Calculated properties

At the r²SCAN+rVV10 level, Sm2Hg2W3O12(SO4) (P1) shows a D_calc of 7.48 g/cc and an E_hull (compound itself excluded from the hull) of 34 meV atom⁻¹.
According to r2SCAN, La2Hf3 (Cmcm) has a D_calc of 9.36 g/cc, an E_hull (compound itself excluded from the hull) of 95 meV atom⁻¹, a cohesive energy of the solid of 5.29 eV/atom and an electronic DOS g(E_F) of 0.67 per eV per atom.